Calculated properties

Hf₂RuPdP₂ in P-4m2 | PET-OMat-S (machine-learned potential) | unit-cell volume 107.3 Å³ | number of formula units Z 1
Sr6Al4As5P3 in P1 | DFT (r2SCAN) | cell volume V (18 atoms) 471.8 Å³
Al3PAsSb in P3m1 | PBEsol+D3(BJ) | unit cell volume (Z = 1) 140.2 Å³
Sr₂OTe in P4/nmm | DFT-PBEsol | cell volume (Z = 2) 210.6 Å³ | volume per atom 26.33 Å³
Sr2MnCdO2Se2 in Cm | HSEsol | cell volume V 346.1 Å³ | number of atoms in the cell 16 | volume per atom 21.63 Å³
Sr₅In₂Al₃Sn in P-6m2 | DFT (r2SCAN) | conventional cell volume (11 atoms) 330.7 Å³
CdZnSe₂ in P-4m2 | r²SCAN+rVV10 | cell volume 101.0 Å³ | number of formula units Z 1
LiMnF3 in Pm-3m | PET-OMat-S (machine-learned potential) | conventional cell volume (5 atoms) 73.17 Å³
C₁₆H₁₆ in P-4n2 | r²SCAN+rVV10 | conventional cell volume (64 atoms) 522.9 Å³
half-Heusler TaFeSb in F-43m | PET-OMAD-S (machine-learned potential) | unit-cell volume 204.3 Å³ | number of atoms in the cell 12
Na2PtH4 in I4/mmm | DFT (r2SCAN) | cell volume V 179.8 Å³ | number of atoms in the cell 14 | volume per atom 12.84 Å³
LaInO2 in R-3m | DFT (r2SCAN) | unit cell volume (hexagonal axes, 12 atoms) 230.6 Å³